Simulation summary

DFT-PBEsol gives B8 barium oxide (remark: doubtful: two programs disagree under PBEsol) an extinction coefficient κ (λ = 193 nm) of 1.294. DFT (LDA) gives orthorhombic copper aluminum disulfide (space group Pmn21) (remark: doubtful) an extinction coefficient κ (λ = 193 nm) of 1.851.